Simulation summary

ZnInAlSe4 (I-4); r²SCAN+rVV10; G-modulus: 22.9 GPa; modulus of elasticity in tension: 58.1 GPa; transverse contraction ratio: 0.27; ρ: 4.87 g/cm³; bulk modulus of elasticity: 41.8 GPa; Ranganathan–Ostoja-Starzewski anisotropy index: 1.1